DFT results

compound	symmetry	system	theory	remark	result	experiment
Br$_{6}$CsLiRbRh	P3m1, #156	+3% (11$\bar{2}$0) biaxial strain	r2SCAN meta-GGA	-	wavenumber of the lowest-lying optical phonon at the Brillouin zone centre (negative if imaginary) 31.40 cm⁻¹; average electronic part of the relative permittivity 3.274; isotropically averaged refractive index n(λ → ∞) 1.810	-
InSbS3	R3m	-	r2SCAN, of the electrons alone, at long wavelengths	-	optical birefringence 0.777; refraction index 3.267	-
BrOPr	P4/nmm, #129	O interstitial (O$_{\mathrm{i}}$)	r2SCAN+rVV10 with HSE06 band edges	further charges may be stable; 4f levels left out	transition level (2+/0) below E$_{c}$ 5.32 eV; acceptor level (0/-) above E$_{v}$ 2.86 eV; acceptor level (0/-) below E$_{c}$ 2.67 eV; double acceptor level (-/2-) above E$_{v}$ 3.31 eV; double acceptor level (-/2-) below E$_{c}$ 2.22 eV	-
chalcopyrite P$_{2}$SnZn	I$\bar{4}$2d, #122	-	HSE06 hybrid DFT	-	calculated smallest direct gap 1.69 eV; density 4.48 g/cm³; formation energy with respect to competing phases -18 meV per atom	band gap = 1.62 eV, density = 4.53 g/cm³ (chalcopyrite, from lattice constants)
CdMg$_{2}$Te$_{5}$Zn$_{2}$	I$\bar{4}$m2, #119	300 K	r2SCAN+rVV10	-	lattice thermal conductivity (κ$_{l}$) along [100] 6.5 W/mK; κ$_{L}$,b 6.5 W/mK; κ$_{L}$ along c 3.8 W/mK	-
Ac$_{2}$PuRb$_{3}$Te$_{6}$	C2/m, #12	-	r2SCAN+rVV10	-	atomic volume 41.5 A^3/atom	-
AuCsHgSe$_{2}$	Cmme, #67	-	r2SCAN+rVV10	-	Au–Se nearest-neighbor distance 2.42 Å; Hg–Se nearest-neighbor distance 2.72 Å; Cs–Se nearest-neighbor distance 3.70 Å	-
LaGeS3	P21/c	-	r2SCANh	-	formation energy -1.50 eV/atom	-
Al2SiTe	I-42d	interstitial Rh	r2SCAN, against HSE06's band edges	-	donor level below the CBM 1.18 eV; acceptor CTL w.r.t. VBM 1.03 eV; ionization energy of the deepest defect level, measured from the nearer band edge 0.56 eV	-
La$_{6}$Mg$_{5}$Sb	Cmmm, #65	-	r2SCAN meta-GGA	-	electric field gradient V$_{zz}$ at Sb -3.97 ×10²¹ V/m²; quadrupole asymmetry parameter for antimony 0.92; size of the Sb NMR quadrupolar coupling C$_{Q}$ 52.1 MHz; highest pure quadrupole resonance frequency of antimony 14.0 MHz	-
AgCaF$_{6}$Y	P3, #143	-	DFT (PBEsol)	-	electron effective mass m* 0.65 m_e	-
BiCa$_{2}$IrO$_{6}$	R$\bar{3}$, #148	-	r2SCAN meta-GGA	-	energy above the convex hull 100 meV per atom; cohesive energy 4.95 eV/atom; density 7.09 g/cm³; ΔE$_{f}$ with SOC -1.859 eV/atom	-
Pd$_{5}$Sc$_{4}$Y	P4/mmm, #123	-	r2SCAN meta-GGA	-	interband ε$_{2}$ at 0.5 eV 73; interband ε$_{2}$ at 0.75 eV 21; interband ε$_{2}$ at 1 eV 16; interband ε$_{2}$ at 1.25 eV 17; interband ε$_{2}$ at 1.5 eV 10; interband ε$_{2}$ at 2 eV 5.6	-
Mg$_{4}$PdPt$_{5}$	Pmmm, #47	-	r2SCAN meta-GGA	-	Re(ε) at 633 nm -6.8; imaginary part of the dielectric constant at a wavelength of 633 nm 18	-
amorphous GeTeSe (atomic ratio Ge:Te:Se = 14:38:48)	-	-	r2SCAN+rVV10	a learned potential made the glass; this method failed its lab check; its conductivities tend to be low	thermal conductivity at 300 K from Allen-Feldman theory 0.127 W/mK; α(300 K) 0.105 mm²/s	-
BaCa$_{2}$MgO	P4/mmm, #123	-	DFT (PBEsol)	-	calculated band gap E$_{g}$ 0.00 eV	-
CsRbSeSiTe$_{2}$	C2/m, #12	-	r2SCAN+rVV10	-	Si–Se nearest-neighbor distance 2.36 Å; Si–Te nearest-neighbor distance 2.45 Å; Rb–Te nearest-neighbor distance 3.59 Å; Cs–Te nearest-neighbor distance 3.80 Å	-
ilmenite-type O$_{3}$SnZn	-	Sn vacancy (V$_{\mathrm{Sn}}$)	r2SCAN with HSE06 band edges	further charges may be stable	0–0 transition energy for hole capture starting from charge state 0 1.77 eV; E$_{rel}$ (h⁺ capture at q = 0) 0.87 eV; average phonon energy ⟨ħω⟩ for hole trapping at a defect of charge 0 28 meV; lower bound on the Huang–Rhys factor S for hole capture in charge state 0 31.7; classical nonradiative hole-trapping barrier (defect charge 0 before capture) 0.23 eV; E$_{em}$ (radiative h⁺ capture, initial charge 0) 0.89 eV	-
Pnma Ca$_{2}$SiO$_{4}$ (110)/Pna2$_{1}$ MgGeN$_{2}$ (100), lattice match 3	-	-	r2SCAN+rVV10 with HSE06 band edges	-	ΔE$_{v}$ (Ca$_{2}$SiO$_{4}$ relative to MgGeN$_{2}$) -1.45 eV; ΔE$_{c}$ (Ca$_{2}$SiO$_{4}$ relative to MgGeN$_{2}$) 0.318 eV	-
Br$_{6}$Cs$_{2}$GaTi	Immm, #71	-	r2SCAN+U+rVV10	-	electron effective mass along a 1.9 m_e; m$_{e}$*[010] 22 m_e; electron effective mass along the c axis 32 m_e	-
Mo$_{4}$V$_{5}$W	P4/mmm, #123	-	r2SCAN meta-GGA	-	bulk modulus 242 GPa	-
As$_{3}$Ge$_{3}$Rb	Pnma, #62	substitutional Te on the As site (Te$_{\mathrm{As}}$), crystallographic site 4c, frac. coords. [0.12, 0.25, 0.42]	r2SCAN+rVV10 with HSE06 band edges	further charges may be stable	transition level (+/-) above E$_{v}$ 0.85 eV; transition level (+/-) below E$_{c}$ 0.37 eV	-
NiTaZn	P6$_{3}$/mmc, #194	-	PET-OMat-S (machine-learned potential)	-	wavenumber of the lowest-lying optical phonon at the Brillouin zone centre (negative if imaginary) 61.99 cm⁻¹	-
Cd$_{2}$O$_{8}$Sn$_{3}$	C2/m, #12	at 1.5 gigapascals	HSE06 hybrid DFT	-	calculated lowest direct band-gap energy E$_{dir}$ 2.994 eV	-
Ir$_{4}$La$_{2}$Sb$_{3}$Sn	P$\bar{4}$m2, #115	-	r2SCAN meta-GGA	-	interband ε$_{2}$ at 0.5 eV 30; interband ε$_{2}$ at 0.75 eV 19; interband ε$_{2}$ at 1 eV 19; interband ε$_{2}$ at 1.25 eV 24; interband ε$_{2}$ at 1.5 eV 18; interband ε$_{2}$ at 2 eV 14	-
AgBa$_{2}$Ni$_{2}$	Immm, #71	-	r2SCAN meta-GGA	-	elastic constant C$_{44}$ 14.5 GPa; elastic constant C$_{55}$ 6.6 GPa; elastic constant C$_{66}$ 23.3 GPa	-
CTi$_{2}$Tl MAX phase	-	-	HSE06 with spin–orbit coupling	-	Seebeck coefficient S$_{a}$ of the undoped material at 600 K 19 μV/K; Seebeck coefficient S$_{a}$ of the undoped material at 900 K 26 μV/K; thermopower S (undoped, c direction, 300 K) 0 μV/K; thermopower S (undoped, c direction, 600 K) -1 μV/K; thermopower S (undoped, c direction, 900 K) -7 μV/K	-
CuCd2Cl6	C2/m	-	r2SCAN+rVV10	-	Cu–Cl nearest-neighbor distance 2.28 Å; Cd–Cl nearest-neighbor distance 2.54 Å	-
Ba2SrY2Cu2PtO10	C2/m	-	r2SCAN+U	-	mean atoms-in-molecules (AIM) charge on Ba 1.58 e; mean atoms-in-molecules (AIM) charge on Sr 1.63 e; mean atoms-in-molecules (AIM) charge on Y 2.20 e; mean atoms-in-molecules (AIM) charge on Cu 1.05 e; mean atoms-in-molecules (AIM) charge on Pt 1.44 e; mean atoms-in-molecules (AIM) charge on O -1.27 e	-
Ca$_{8}$N$_{2}$P$_{2}$SeTe	Amm2, #38	-	r2SCAN+SOC	doubtful: it includes the strain energy of another functional's geometry	formation energy -1.47 eV/atom	-
Bi$_{3}$Sb$_{3}$Sr$_{10}$	P$\bar{6}$2m, #189	-	r2SCAN+rVV10	-	average atomic basin volume of strontium from Bader analysis 23.5 Å³; average atomic basin volume of bismuth from Bader analysis 57.3 Å³; average atomic basin volume of antimony from Bader analysis 56.2 Å³	-
BiNa$_{3}$O$_{4}$	P2/c, #13	-	r2SCAN meta-GGA	-	bulk modulus divided by modulus of rigidity 1.52; longitudinal wave velocity 4.85 km s⁻¹; transverse sound velocity 2.87 km s⁻¹; average elastic wave velocity v$_{m}$ 3.18 km s⁻¹; Debye temperature 403 K; minimum lattice thermal conductivity 1.1 W/mK	-